AlP (aluminum monophosphide) in P4<sub>2</sub>/mnm (+0.5% biaxial strain in the (100) plane) was studied in SevenNet-0 (machine-learned potential), where its E(ε) − E(0) equals 0.297 meV/atom and its mean in-plane stress (negative in compression) equals 0.454 GPa.
Al1 Cu4 in P2<sub>1</sub>3 (+2% biaxial strain in the (001) plane) was studied in PET-OMat-S (machine-learned potential), where its E(ε) − E(0) equals 4.272 meV/atom and its mean in-plane stress (negative in compression) equals 2.701 GPa.
Within GGA-PBEsol, Ag5 Au2 in I4/mmm (-2% biaxial strain in the (100) plane) (remark: doubtful) is found to have an E(ε) − E(0) of 9.351 meV/atom.
Within PET-MAD-S 1.6 (machine-learned potential), ordered Si<sub>2.5</sub>Ge<sub>0.5</sub>C<sub>2</sub> in Imm2 (+2% uniaxial strain along [100]) is found to have an E(ε) − E(0) of 4.196 meV/atom and a uniaxial stress σ (positive in tension) of 5.630 GPa.
Within PET-OMat-S (machine-learned potential), As1 Ba1 Ru1 in P4/nmm (+1% biaxial strain in the (001) plane) is found to have an E(ε) − E(0) of 2.136 meV/atom and a mean in-plane stress (negative in compression) of 1.175 GPa.
Within PET-MAD-S 1.6 (machine-learned potential), wurtzite beryllium monosulfide (-1% biaxial strain in the (0001) plane) is found to have an E(ε) − E(0) of 2.180 meV/atom and a mean in-plane stress (negative in compression) of -2.458 GPa.
Within r²SCAN, Na<sub>3</sub>TaF<sub>8</sub> (sodium octafluorotantalate) in C2/c (-2% biaxial strain in the (100) plane) is found to have an E(ε) − E(0) of 3.185 meV/atom and a mean in-plane stress (negative in compression) of -1.855 GPa.
Na3H2At in I4/mmm (+2% biaxial strain in the (001) plane) was studied in PET-MAD-S 1.6+D3(BJ) (machine-learned potential), where its E(ε) − E(0) equals 2.391 meV/atom and its mean in-plane stress (negative in compression) equals 0.904 GPa.
Ba2 H2 Se1 in I4/mmm (-1% biaxial strain in the (100) plane) was studied in GGA-PBEsol, where its E(ε) − E(0) equals 1.229 meV/atom and its mean in-plane stress (negative in compression) equals -0.859 GPa.
KNaBeGeCl6 in R3 (+2% biaxial strain in the (0001) plane, other dimensions held) was studied in r²SCAN, where its E(ε) − E(0) equals 1.798 meV/atom and its mean in-plane stress (negative in compression) equals 0.642 GPa.
Within OFR2, GeSi3 in P-4m2 (+3% shear strain between [100] and [001]) is found to have an E(ε) − E(0) of 4.339 meV/atom and a shear stress σ<sub>s</sub> of 2.272 GPa.
Within r2SCAN+D3(BJ), InCl2Br in C2/m (+1.5% shear strain between [010] and [001]) is found to have an E(ε) − E(0) of 0.156 meV/atom and a shear stress σ<sub>s</sub> of 0.118 GPa.
Cu1 In1 O6 Sn2 in R3 (-1% uniaxial strain along [11-20]) was studied in vdW-DF-cx, where its E(ε) − E(0) equals 0.641 meV/atom and its uniaxial stress σ (positive in tension) equals -1.665 GPa.
Within N12, ordered Mg<sub>0.2</sub>Hg<sub>0.8</sub>S<sub>0.2</sub>Te<sub>0.8</sub> in I-4m2 (+1.5% biaxial strain in the (001) plane) is found to have an E(ε) − E(0) of 1.676 meV/atom and a mean in-plane stress (negative in compression) of 0.566 GPa.
Si1 W1 in P4/nmm (-1% uniaxial strain along [100]) was studied in PET-OMAD-S (machine-learned potential), where its E(ε) − E(0) equals 0.924 meV/atom and its uniaxial stress σ (positive in tension) equals -2.131 GPa.
Within MACE-MPA-0+D3(BJ) (machine-learned potential), tetragonal copper tetraiodomercurate (+3% uniaxial strain along [001]) is found to have an E(ε) − E(0) of 1.065 meV/atom and a uniaxial stress σ (positive in tension) of 0.364 GPa.